Calculated properties

r2SCAN+rVV10 predicts that GaZnSr4 (space group P4/mmm) (remark: metallic, and in good metals electrons carry most of the heat) has a B/G of 1.48, a speed of longitudinal sound waves of 3.31 km s⁻¹, a vt of 1.97 km s⁻¹, a mean sound velocity vm of 2.19 km s⁻¹, a Debye temp. of 196 K and a minimum lattice contribution to the thermal conductivity of 0.37 W/(m·K).
r²SCAN predicts that Al2Ga2Ca (space group I4/mmm) has a closest Ga–Ga contact distance of 2.47 Å, a minimum Ga–Al interatomic distance of 2.60 Å and a minimum Ca–Ga interatomic distance of 3.24 Å.
r2SCAN+SOC predicts that MgCuRbTe2 (space group Cmme) has a hole-band spin splitting of 0.00 meV, a valence-band spin-splitting strength αv of 0.00 eV Å, a conduction-band spin splitting of 0.00 meV and a linear spin-splitting coefficient of the conduction band of 0.00 eV Å.
r²SCAN gives ZnGa2Al4 (space group P21/m) a R at λ = 450 nm of 91 %, a R at λ = 550 nm of 91 %, a R at λ = 633 nm of 91 % and a R at λ = 650 nm of 91 %.
r²SCAN gives Bi3AuO6 (space group P2/m) a mean bond length between the Au site and its 4 nearest neighbours of 2.007 Å.
r²SCAN gives Ga5P4Sb (space group Cm) (remark: doubtful) a mh* (harmonic average over directions) of 0.210 m0.
r²SCAN predicts that Nd2La4O9 (space group C2/m) has an atomic volume of 16.5 Å³ per atom.
r²SCAN gives AuNbHf (space group P4/nmm) a DOS at the Fermi level of 0.76 per eV per atom.